DFT results

compound  space group  method  result
PbMnH2Cl8  No. 12  r2SCAN+U+rVV10  occupied H 1s band center relative to the valence band maximum -5.54 eV; per-atom electron population of the occupied Cl(3p) states 5.4; occupied Cl 3p band center relative to the valence band maximum -2.01 eV
K2LiSnCl5  No. 36  r2SCAN+rVV10  occupied Cl 3p band center relative to the valence band maximum -1.96 eV
Ca3In2Sb4  Pnnm  r2SCAN+rVV10  occupied Sb 5p band center relative to the valence band maximum -2.36 eV
Hg2As3Br  No. 15  r2SCAN+rVV10  occupied Br 4p band center relative to the valence band maximum -1.90 eV
Hg2Tl6Se2S  C2/m  r2SCAN+rVV10  occupied Se 4p band center relative to the valence band maximum -2.24 eV; per-atom electron population of the occupied S(3p) states 4.6; occupied S 3p band center relative to the valence band maximum -2.62 eV
CaAg2GeSe4  No. 31  r2SCAN+rVV10  occupied Se 4p band center relative to the valence band maximum -2.50 eV
K2ThSeS2  No. 12  r2SCAN+rVV10  occupied Se 4p band center relative to the valence band maximum -0.79 eV; per-atom electron population of the occupied S(3p) states 4.9; occupied S 3p band center relative to the valence band maximum -1.12 eV
SrGdAuTe2Se  No. 63  r2SCAN+rVV10  occupied Te 5s band center relative to the valence band maximum -11.09 eV; per-atom electron population of the occupied Te(5p) states 4.8; occupied Te 5p band center relative to the valence band maximum -2.48 eV; per-atom electron population of the occupied Se(4p) states 4.9; occupied Se 4p band center relative to the valence band maximum -3.28 eV
Tl2MnBr4  No. 11  r2SCAN+U+rVV10  occupied Br 4p band center relative to the valence band maximum -1.67 eV
TlHgSnBr5  No. 15  r2SCAN+rVV10  occupied Sn 5s band center relative to the valence band maximum -5.01 eV; per-atom electron population of the occupied Sn(5p) states 1.4; per-atom electron population of the occupied Br(4p) states 5.4; occupied Br 4p band center relative to the valence band maximum -2.38 eV
NaCeSeS  No. 160  r2SCAN+rVV10  occupied S 3p band center relative to the valence band maximum -3.20 eV
CePtBr6  No. 12  r2SCAN+rVV10  occupied Br 4p band center relative to the valence band maximum -2.37 eV